CsCuBr3 (P6_3/mmc) by MACE-MPA-0 (machine-learned potential) => unit cell volume 328.6 Å³, number of atoms in the cell 10, volume per atom 32.86 Å³